First-principles data

r²SCAN gives the platinum silver antimonide Pt12AgSb3 [No. 123] a plasma frequency of 2.20 eV, a rms Fermi velocity of 2.79 ×10⁵ m/s, a resistivity times mean free path of 31.1 ×10⁻¹⁶ Ω m², a lowest plasma frequency of 1.99 eV, a highest plasma frequency of 2.30 eV and a resistivity times mean free path along best axis of 30.0 ×10⁻¹⁶ Ω m².

r²SCAN with HSE06 band edges predicts that YPd3/InAlAs2(001) (remark: this method failed its lab check) has an electron barrier of 0.54 eV and a hole barrier of 0.82 eV.

r²SCAN predicts that CsHf2(PO4)3 [R-3c] has a hole mass (in the ab plane) of 7.5 m_e and a hole mass (along c) of 8.2 m_e.

r²SCAN gives zinc chromate [No. 12] a mean Bader basin volume (Zn) of 8.7 Å³, a mean Bader basin volume (Cr) of 7.2 Å³ and a mean Bader basin volume (O) of 14.4 Å³.

r²SCAN+rVV10 predicts that holmium(III) selenide [No. 70] (remark: without LO-TO splitting) has a highest zone-center phonon of 210 cm-1.

r²SCAN+rVV10 gives Ba2NiP [Imm2] a magnetisation of 0.081 T and a spin polarisation at Fermi level of -30 %.

Experimentally, Rb2ZrCl6 (Fm-3m) has a density of 2.94 g/cm³ (298 K). r²SCAN+rVV10 gives K2PtCl6-type rubidium hexachlorozirconate an energy above hull of 0.0 meV/atom, a cohesive energy of 4.07 eV/atom and a density of 3.10 g/cm³.

r²SCAN with spin–orbit coupling predicts that free carriers (electrons) in SrYAgSe2S [No. 63] has a Seebeck coefficient at 300 K (doping 1e+18 per cm³) of -449 μV/K, a Seebeck coefficient at 300 K (doping 1e+19 per cm³) of -256 μV/K, a Seebeck coefficient at 300 K (doping 1e+20 per cm³) of -98 μV/K and a Seebeck coefficient at 300 K (doping 1e+21 per cm³) of -30 μV/K.

r²SCAN+rVV10 with HSE06 band edges gives antisite selenium on the arsenic sublattice in As2SeS2 [No. 14] (Wyckoff site 4e at 0.05, 0.13, 0.28, growth conditions giving the lowest defect formation energy) a formation energy with Fermi level at valence band top (charge +1) of 0.05 eV, a formation energy with Fermi level at valence band top (charge 0) of 1.06 eV and a formation energy with Fermi level at valence band top (charge -1) of 2.15 eV.

r²SCAN predicts that intermetallic TiW7 [No. 229] has a formation energy of -0.06 eV/atom.

r²SCAN+rVV10 with HSE06 band edges gives an yttrium-for-cadmium substitution in hexagonal cadmium selenide (at the allowed chemical potentials that minimize its formation energy) (remark: further charges may be stable) a formation energy with Fermi level in mid gap of 0.28 eV.

r²SCAN gives elpasolite Rb2NaHoF6 an elastic constant (C11) of 83.5 GPa, an elastic constant (C12) of 20.8 GPa and an elastic constant (C44) of 19.3 GPa.

r²SCAN gives intermetallic Ca2YAg3 [No. 65] a formation energy of -0.29 eV/atom.

r²SCAN+rVV10 predicts that KSrSb [P4/nmm] has an energy above hull of 65 meV/atom, a cohesive energy of 2.81 eV/atom, a density of 3.18 g/cm³ and a formation energy with spin-orbit coupling of -0.925 eV/atom.

r²SCAN+rVV10 with HSE06 band edges gives N on O's site in TaOI2 [C2/m] a zero phonon line (electron capture at charge 0) of 1.09 eV, a relaxation energy (electron capture at charge 0) of 0.44 eV, a mean phonon energy (electron capture at charge 0) of 42 meV, a lower bound on the Huang Rhys factor (electron capture at charge 0) of 10.4, a classical barrier to nonradiative capture (electron capture at charge 0) of 0.24 eV and an emission peak if radiative (electron capture at charge 0) of 0.65 eV.

r²SCAN+rVV10 gives P42/mnm MgF2(100) on R-3c AlF3(01-12) a work of separation of 1.26 J/m², a shortest distance across of 1.85 Å and an interface dipole of -2.00 eV.

r²SCAN with HSE06 band edges predicts that a missing oxygen atom in barium scandium oxide Ba3Sc4O9 [No. 166] (Wyckoff site 18h, x = 0.16, y = 0.84, z = 0.78) (remark: further charges may be stable) has an emission width at 300 K (hole capture at charge +1) of 0.63 eV.

r²SCAN+U+rVV10 predicts that the potassium indium vanadium iodide K2InVI6 [No. 146] has a calculated least direct gap of 0.36 eV and a calculated band gap with spin-orbit coupling of 0.22 eV.

r²SCAN shifted to the HSE06 gap with spin–orbit coupling predicts that PbPtPuO6 [P-31c] has an onset of direct absorption at 1 per μm of 2.83 eV, a calculated onset above band gap of 0.04 eV, an onset of direct absorption at 10 per μm of 3.52 eV, a direct absorption at 589 nm of 0.00 per μm and an efficiency of an ideal solar cell 0.5 μm thick by direct absorption of 5.6 %.

r²SCAN+U+rVV10 predicts that the chromium iridium chloride CrIrCl6 [No. 5] has a calculated band gap of 1.70 eV.

r²SCAN gives KGd2CuS4 [Cmcm] an energy above hull of 0.0 meV/atom, a cohesive energy of 4.97 eV/atom and a density of 4.86 g/cm³.

r²SCAN predicts that ScAl5B2N8 [No. 156] has a calculated smallest direct gap of 2.547 eV.

MACE-MPA-0 (machine-learned potential) predicts that the strontium calcium ruthenium oxide Sr3CaRu2O9 [No. 14] (remark: not the ground state) has a formation energy of -2.22 eV/atom.

r²SCAN+rVV10 gives the lanthanum bismuth telluride La8Bi5Te [No. 82] a magnetic moment of 0.26 μB/atom.